r2SCAN predicts that Zn2InAl2 (space group I4/mmm) has an interband ε2 (0.5 eV) of 45, an interband ε2 (0.75 eV) of 61, an interband ε2 (1 eV) of 63, an interband ε2 (1.25 eV) of 86, an interband ε2 (1.5 eV) of 51 and an interband ε2 (2 eV) of 37.